Calculated properties

GaAlN2 (space group #156) was studied in SevenNet-l3i5 (machine-learned potential), where its unit cell volume equals 44.66 Å³ and its number of atoms in the cell equals 4. LuAcS3 (space group Cmcm) was studied in r²SCAN, where its unit cell volume (20 atoms) equals 496.0 Å³ and its volume per atom equals 24.80 Å³. MoPt2 (space group #71) was studied in PBEsol, where its unit cell volume equals 89.17 Å³ and its number of atoms in the cell equals 6. Within r²SCAN, Zn2MoTc2N6 (space group #8) is found to have a unit cell volume (22 atoms) of 239.1 Å³. Hf2TiNbN4 (space group #31) was studied in PBE, where its unit cell volume (16 atoms) equals 175.4 Å³ and its volume per atom equals 10.96 Å³. antiperovskite La3AlN was studied in PBE, where its unit cell volume (5 atoms) equals 132.3 Å³. beryllium (space group #194) was studied in PBEsol, where its unit cell volume equals 15.68 Å³ and its number of atoms in the cell equals 2. Within WC, Rh3Sn (space group I4/mmm) is found to have a unit cell volume of 120.8 Å³, a number of atoms in the cell of 8 and a volume per atom of 15.10 Å³. TiPtSi2 (space group Pmmm) was studied in PBEsol, where its unit cell volume equals 55.79 Å³ and its number of formula units Z equals 1. Within rVV10, ZrWSe2Te2 (space group #187) (remark: doubtful) is found to have a unit cell volume (6 atoms) of 151.8 Å³. YbNiIn2 (space group #63) was studied in r²SCAN, where its unit cell volume (Z = 4) equals 331.5 Å³. Within r2SCAN+rVV10, Zn2OSe (space group #122) is found to have a unit cell volume of 259.5 Å³ and a number of atoms in the cell of 16. Within vdW-DF3-opt2, zirconium diselenide (space group #166) is found to have a unit cell volume (hexagonal axes) of 232.9 Å³ and a number of atoms in the cell of 9. PZT 50/50 (space group #99) was studied in PBE+U, where its unit cell volume (10 atoms) equals 141.7 Å³. SiGe (space group #187) was studied in LDA, where its unit cell volume equals 82.33 Å³ and its number of formula units Z equals 2. Within r²SCAN, Pd2PtGa (space group #123) is found to have a unit cell volume of 58.96 Å³, a number of atoms in the cell of 4 and a volume per atom of 14.74 Å³.